DFT results

Within MACE-MPA-0 (machine-learned potential), SiGe in C2/c is found to have a unit cell volume of 347.7 Å³ and a number of formula units Z of 8. Within PBE+D3(BJ), ZrReS2Te2 in P-6m2 is found to have a unit cell volume of 131.2 Å³ and a number of atoms in the cell of 6. Within r2SCAN, LaScPt in P4/nmm is found to have a unit cell volume (Z = 2) of 149.8 Å³ and a volume per atom of 24.96 Å³. Within r2SCAN, AgF in P63/mmc is found to have a unit cell volume of 56.68 Å³ and a number of formula units Z of 2. Within PET-OMat-S (machine-learned potential), NiCuAl in I4mm is found to have a unit cell volume (Z = 2) of 72.34 Å³. Within r2SCAN, Ti2Zr2O in P4/mmm is found to have a unit cell volume of 83.46 Å³, a number of formula units Z of 1 and a volume per atom of 16.69 Å³. Ir3Pd in Pmmn was studied in HSE06, where its unit cell volume (Z = 2) equals 113.6 Å³. La7Ni3 in P63mc was studied in PET-OMat-S (machine-learned potential), where its unit cell volume equals 568.9 Å³, its number of atoms in the cell equals 20 and its volume per atom equals 28.45 Å³. Within r2SCAN, TiO2 in P6222 is found to have a unit cell volume (9 atoms) of 178.1 Å³. NiPd3InSn in P3m1 was studied in OFR2, where its unit cell volume (Z = 1) equals 95.09 Å³. Mn11Ge8 in Pnma was studied in r2SCAN, where its unit cell volume (76 atoms) equals 1072 Å³. Within PET-OMAD-S (machine-learned potential), Ni2Si3 in P63/mmc is found to have a unit cell volume (Z = 2) of 127.4 Å³. Within HSE03, CaNi2AgZn2 in P-3m1 is found to have a unit cell volume (6 atoms) of 102.1 Å³ and a volume per atom of 17.02 Å³. KLaZrBiO6 in F-43m was studied in PBEsol (remark: doubtful), where its unit cell volume (40 atoms) equals 599.5 Å³. SrAg2Sn2Te4 in R-3m was studied in r2SCAN, where its unit cell volume (hexagonal axes) equals 840.8 Å³, its number of atoms in the cell equals 27 and its volume per atom equals 31.14 Å³. Within HSE06, BaHgS2 in R-3m is found to have a unit cell volume (hexagonal axes) of 469.9 Å³ and a number of formula units Z of 3. V2AlAs3 in P63/mmc was studied in r2SCAN+rVV10, where its unit cell volume equals 203.3 Å³, its number of atoms in the cell equals 12 and its volume per atom equals 16.94 Å³. BaAl4 in I4/mmm was studied in PBEsol, where its unit cell volume equals 230.2 Å³ and its number of formula units Z equals 2. PdGe in P213 was studied in HSE06, where its unit cell volume equals 125.0 Å³ and its number of formula units Z equals 4. Co2NiCuBe3 in I4mm was studied in r2SCAN, where its unit cell volume (14 atoms) equals 130.2 Å³. Cu4Fe2SiGeS8 in Pm was studied in r2SCAN+rVV10, where its unit cell volume equals 287.3 Å³, its number of atoms in the cell equals 16 and its volume per atom equals 17.96 Å³. CsLuCl4 in I41/a was studied in PBE, where its unit cell volume (24 atoms) equals 936.2 Å³ and its volume per atom equals 39.01 Å³. Within PET-OMat-S (machine-learned potential), Hf3V2O10 in R-3m is found to have a unit cell volume (hexagonal axes) of 461.7 Å³ and a number of atoms in the cell of 45. B3 BeSe was studied in PET-OMat-S (machine-learned potential), where its unit cell volume equals 139.0 Å³ and its number of formula units Z equals 4.